Simulation summary

According to r²SCAN, for the best-conducting or the mean polarisation, Hf4CN3 [#221] has a lowest plasmon energy ħω_p (highest-conductivity or averaged polarization) of 2.89 eV. At the r²SCAN, for the best-conducting or the mean polarisation level, PtMgLiGe [#216] shows a lowest plasmon energy ħω_p (highest-conductivity or averaged polarization) of 2.11 eV. At the r²SCAN, for the best-conducting or the mean polarisation level, ThAl2C2 [P63/mmc] shows a lowest plasmon energy ħω_p (highest-conductivity or averaged polarization) of 0.72 eV. According to r²SCAN+rVV10, for the best-conducting or the mean polarisation, In3Ca4Sr2N3 [#63] (remark: above a zero of ε1 at 0.32 eV that is too damped to count) has a lowest plasmon energy ħω_p (highest-conductivity or averaged polarization) of 10.96 eV.